PtAg (space group P63/mmc); PBEsol; volume of the conventional unit cell 62.51 Å³; number of formula units Z 2
beta-CdP2 (space group P43212); r2SCAN; unit cell volume 560.9 Å³; number of formula units Z 8
ScAg₃Hg₂ (space group P4/mmm, #123); r2SCAN; unit cell volume 116.0 Å³; number of formula units Z 1
SmTaN₂ (space group Pnma, #62); r2SCAN; conventional cell volume (16 atoms) 209.1 Å³
ordered PtS₁.₂₅Te₀.₇₅ (space group Pm, #6); rev-vdW-DF2; cell volume (12 atoms) 247.6 Å³; volume per atom 20.64 Å³
lutetium orthoniobate (space group P-4m2, #115); AM05; cell volume V (Z = 1) 66.51 Å³
Ni2Ga2Si (space group P-3m1); r2SCAN; unit cell volume 65.05 Å³; number of formula units Z 1; volume per atom 13.01 Å³
LaNiZnAl (space group R3m); PET-OMat-S (machine-learned potential); cell volume (hexagonal axes, Z = 3) 240.5 Å³